Compound & System & measured & Theory & Remark & Result \\
\hline
AlN(000-1)/Nb3In interface & - & - & r2SCAN with HSE06 band edges & this method failed its lab check & electron barrier 1.89 eV; hole barrier 3.72 eV \\
H-terminated diamond(111)/Er3Si5 interface & - & - & r2SCAN with HSE06 band edges & this method failed its lab check; 4f levels left out & electron barrier 4.30 eV; hole barrier 1.00 eV \\
Mo on 3C-SiC(001) & - & Mo on SiC: Schottky barrier for electrons 1.3 eV (300 K, n-type, highest reported value); Mo on SiC (6H): Schottky barrier for holes 1.6 eV (300 K, p-type, I-V) & r2SCAN with HSE06 band edges & this method failed its lab check & electron barrier 0.78 eV; hole barrier 1.44 eV \\
Gd2BiO2(101) on top of TeO3(11-20) & - & - & r2SCAN+rVV10 with HSE06 band edges & this method failed a lab check: a barrier's change between two metals on one substrate; 4f levels left out & electron barrier -0.21 eV; hole barrier 3.35 eV \\
Fm-3m Ag(100) on I41/amd LuPO4(110) & - & - & r2SCAN+rVV10 with HSE06 band edges & this method failed a lab check: a barrier's change between two metals on one substrate & electron barrier 3.25 eV; hole barrier 5.04 eV \\
Al2O3(11−20) (corundum structure) covered by Ag(111) & - & Ag on Al2O3: Schottky barrier for electrons 2.71 eV (film, 77 K, 2.5 nm thermally grown AlOx tunnel barrier, Fowler-Nordheim tunnelling onset) & r2SCAN+rVV10 with HSE06 band edges & - & electron barrier 3.02 eV \\
Sr-terminated SrZrO3(101) (orthorhombic perovskite type) covered by Sn(100) & - & - & r2SCAN+rVV10 with HSE06 band edges & - & electron barrier 1.53 eV \\
c-BN(110)/YIr2 interface & - & - & r2SCAN with HSE06 band edges & this method failed its lab check & electron barrier 2.33 eV; hole barrier 3.46 eV \\
Cmce CoGe2(201) on P43212 SiO2(100) & - & - & r2SCAN+rVV10 with HSE06 band edges & this method failed a lab check: a barrier's change between two metals on one substrate & electron barrier 3.73 eV; hole barrier 3.86 eV \\
AlN(10-10)/TiRe interface & - & - & r2SCAN with HSE06 band edges & this method failed its lab check & electron barrier 2.41 eV; hole barrier 3.20 eV \\
Si(111)/Zr5Si3 interface, with interfacial B & - & - & r2SCAN with HSE06 band edges & this method failed its lab check & electron barrier 0.41 eV; hole barrier 0.71 eV \\
amorphous Mg0.7Si0.3O1.3 deposited on Si & - & - & r2SCAN with hybrid band edges & a learned potential made the glass; this method failed its lab check & electron barrier 1.453 eV; hole barrier 4.456 eV \\
CoSi2(001)/Si0.5Ge0.5(001) interface with interstitial Cl & 1.62×10¹⁴ atoms/cm² & - & HSE06 & a lone dopant may differ; an idealized interface; the same calculation in r2SCAN failed its lab check & electron barrier 0.50 eV; hole barrier 0.43 eV \\
Gd2BiO2(001) on top of Gd3GaO6(110) & - & - & r2SCAN+rVV10 with HSE06 band edges & this method failed a lab check: a barrier's change between two metals on one substrate; 4f levels left out & electron barrier 0.42 eV; hole barrier 4.91 eV \\
Au(100) on top of AlO2H(100) & - & - & r2SCAN+rVV10 with HSE06 band edges & this method failed a lab check: a barrier's change between two metals on one substrate & electron barrier 4.25 eV; hole barrier 3.60 eV \\
AlP(001)/YNi3 interface & - & - & r2SCAN with HSE06 band edges & this method failed its lab check & electron barrier 0.25 eV; hole barrier 2.01 eV \\
Bi(0001) on Sc2Si2O7(110) (thortveitite structure) & - & - & r2SCAN+rVV10 with HSE06 band edges & - & electron barrier 2.15 eV \\
Fm-3m Pb(100) on Pnma Ca2Ge(001) & - & - & r2SCAN+rVV10 with HSE06 band edges & this method failed a lab check: a barrier's change between two metals on one substrate & electron barrier 0.681 eV; hole barrier 0.0138 eV \\
I41/amd WB(001) on F-43m InAs(100) & - & - & r2SCAN+rVV10 with HSE06 band edges & this method failed a lab check: a barrier's change between two metals on one substrate & electron barrier -0.257 eV; hole barrier 0.548 eV \\
Ba2Nb5O9(001) on top of MgO(100) & - & - & r2SCAN+rVV10 with HSE06 band edges & this method failed a lab check: a barrier's change between two metals on one substrate & electron barrier 3.32 eV; hole barrier 3.37 eV \\
Nb6C5 on Si(001) & - & - & r2SCAN with HSE06 band edges & this method failed its lab check & electron barrier 0.35 eV; hole barrier 0.77 eV \\
ML WSi2N4/RuAl(110) interface & - & - & r2SCAN+rVV10 with HSE06 band edges & this method failed a lab check: a barrier's change between two contacts, against spectra & electron barrier 1.243 eV; hole barrier 1.451 eV \\
I4/mcm V5Si3(100) on Pm-3m Ca3SnO(100) & - & - & r2SCAN+rVV10 with HSE06 band edges & this method failed a lab check: a barrier's change between two metals on one substrate & electron barrier 0.28 eV; hole barrier -0.04 eV \\
SrSn2As2(0001) on top of InSe(0001) (P63/mmc) & - & - & r2SCAN+rVV10 with HSE06 band edges & this method failed a lab check: a barrier's change between two metals on one substrate & electron barrier -0.437 eV; hole barrier 1.56 eV \\